crystal	space group	theory	result
YbAgGe	P-62m	optB86b-vdW	volume of the unit cell (9 atoms) 183.9 Å³
LaNd3O6	R-3	HSE06	volume of the unit cell (hexagonal axes, 60 atoms) 1049 Å³
orthorhombic CsRbNa$_2$ZrTiO$_6$	Amm2, orthorhombic	PBEsol	volume of the unit cell 388.1 Å³; number of formula units Z 2
orthorhombic InSi	Cccm, orthorhombic	r²SCAN	volume of the unit cell (160 atoms) 3768 Å³
cubic Na$_2$Pb$_6$Te$_7$	Fm-3m, cubic	r²SCAN+rVV10	volume of the unit cell (60 atoms) 2074 Å³
monoclinic Sn$_2$S$_3$	P2$_1$/m, monoclinic	BEEF-vdW	volume of the unit cell (Z = 2) 262.4 Å³
orthorhombic BiVSe$_4$	Cmmm, orthorhombic	MACE-MPA-0 (machine-learned potential)	volume of the unit cell 323.4 Å³; number of formula units Z 2
Lu2AgO2	I4/mmm	PBEsol	volume of the unit cell 165.2 Å³; number of formula units Z 2; volume per atom 16.52 Å³